{"formula": "CsNaTe", "sg": "P4/nmm, no. 129", "xc": "r²SCAN+rVV10", "phonon entropy Sph(50 K) [J/(mol K)]": 33.9, "phonon entropy Sph(100 K) [J/(mol K)]": 72.0, "phonon entropy Sph(200 K) [J/(mol K)]": 119.4, "phonon entropy Sph(298 K) [J/(mol K)]": 148.2, "phonon entropy Sph(600 K) [J/(mol K)]": 200.1, "phonon entropy Sph(1000 K) [J/(mol K)]": 238.2}